Compound; Symmetry; Case; Functional; Result
orthorhombic Y3Ni2Sn7; Cmmm, orthorhombic; -; r²SCAN; "mean Bader basin volume (Y) 17.7 Å³; mean Bader basin volume (Ni) 16.2 Å³; mean Bader basin volume (Sn) 27.5 Å³"
CdTlAs; Pnma; -; r²SCAN; net magnetic moment 0.0 μB per atom
tetragonal La3Mg; I4/mmm, tetragonal; -; r²SCAN; resistivity times mean free path along worst axis 15.0 ×10⁻¹⁶ Ω m²
monoclinic BaSnI4; C2/m, monoclinic; -; r²SCAN+rVV10; calculated band gap 2.3 eV
orthorhombic WMnCo; Imma, orthorhombic; -; r²SCAN; "field gradient Vzz (W) -6.20 ×10²¹ V/m²; field gradient's asymmetry (W) 0.72; field gradient Vzz (Mn) 1.89 ×10²¹ V/m²; field gradient's asymmetry (Mn) 0.27; quadrupole coupling size (Mn) 15.1 MHz; highest NQR line (Mn) 4.47 MHz"
orthorhombic MnRu5Al6; Cmmm, orthorhombic; -; r²SCAN; "elastic constant (C44) 133 GPa; elastic constant (C55) 136 GPa; elastic constant (C66) 101 GPa"
In3Ga3PSb5; Pmm2; -3.6% biaxial strain in the (001) plane; HSE; calculated band gap 0.0 eV
Fe2Co4Zn2C; I4/mmm; -; r²SCAN; "wavelength (dip in reflectance) 420 nm; reflectance (dip in reflectance) 44 %"
tetragonal Sr2NiAsN; P4/mmm, tetragonal; -; r²SCAN; "width of hyperbolic range 2.26 eV; mean interband ε2 from 800 to 2500 nm 4.3"
MgRhBi2; P-3m1; -; r²SCAN; states at the Fermi level 0.39 per eV per atom
triclinic CoSnF6·6H2O; P-1, triclinic; -; r²SCAN+U+rVV10; magnetisation 0.13 T
rhombohedral CrSb3S8; R-3m, rhombohedral; -; r²SCAN+rVV10; bulk modulus 38 GPa